Computed values

formula  space group  method  result
β-Rh2As  -  DFT (r2SCAN)  reflectivity for light of wavelength 450 nm 51 %; reflectivity for light of wavelength 550 nm 51 %; reflectivity for light of wavelength 633 nm 53 %; reflectivity for light of wavelength 650 nm 53 %
CaGd2O4  Pnma  hybrid DFT (HSE06)  calculated VBM–CBM gap 5.0 eV
C4H8Cl2O  C2/c  r2SCAN+rVV10  hole mass along the b-axis 6.2 m_0; valence-band hole effective mass at an angle of 18° to the reciprocal axis a* 16 m_0
Fe4Rh15Ir  P4/mmm  DFT (r2SCAN)  avg. Bader charge (Fe) 0.78 e; avg. Bader charge (Rh) -0.20 e; avg. Bader charge (Ir) -0.13 e